First-principles data

[r²SCAN] InAsTe (space group Pnma, No. 62): volume of the unit cell = 382.4 Å³, number of atoms in the cell = 12
[r²SCAN] Cs2RbFe2GaO6 (space group P2_1, No. 4): volume of the conventional unit cell (Z = 4) = 856.3 Å³
[PBEsol] Cs2KRbAg2Sb2 (space group Pm, No. 6): cell volume = 302.0 Å³, number of formula units Z = 1, volume per atom = 37.75 Å³
[rev-vdW-DF2] MoZr2Se3Te3 (space group P3m1, No. 156): volume of the conventional unit cell (Z = 1) = 230.7 Å³
[MS-B86bl] MgAl2O4 spinel (space group Fd-3m, No. 227): conventional cell volume (Z = 8) = 542.1 Å³, volume per atom = 9.680 Å³
[r²SCAN] Sc2Ti3O9 (space group Cc, No. 9): cell volume V = 613.8 Å³, number of atoms in the cell = 56
[PBEsol] KBiSTe (space group R3m, No. 160): volume of the conventional unit cell (hexagonal axes, Z = 3) = 372.5 Å³, volume per atom = 31.05 Å³
[PBEsol] MnAg10 (space group C2/m, No. 12): unit cell volume = 361.8 Å³, number of formula units Z = 2, volume per atom = 16.45 Å³
[r²SCAN] CdGa4Sb4Te (space group Cm): volume of the unit cell = 599.8 Å³, number of atoms in the cell = 20, volume per atom = 29.99 Å³
[r²SCAN] WNiP (space group Pnma, No. 62): unit cell volume (12 atoms) = 146.3 Å³
[r²SCAN] Ge6S2SeTe3 (space group C2/m, No. 12): volume of the conventional unit cell = 562.8 Å³, number of formula units Z = 2
[r2SCAN+SOC] hcp Lu: cell volume = 57.62 Å³, number of atoms in the cell = 2, volume per atom = 28.81 Å³